| Formula | Space group | Functional | Result |
|---|---|---|---|
| Sc2Cu3 | Fdd2 | DFT-r2SCAN | absorption of a small sphere in water (400 to 700 nm) 25 μm²/μm³; absorption of a small sphere in water (700 to 1350 nm) 4.2 μm²/μm³ |
| Ba2Sc2O5 | Ima2 | DD-r²SCANH with spin-orbit coupling | excess of the least direct gap over the band gap by DD-r2SCANH 0.00 eV |
| Sn3WO6 | C2/c | DFT-HSE06 | theoretical least direct gap 2.66 eV; theoretical band gap with spin-orbit coupling 2.64 eV; theoretical least direct gap with spin-orbit coupling 2.64 eV |
| Ca2ZrO4 | I4/mmm | DFT-PBEsol | formation energy -3.15 eV per atom |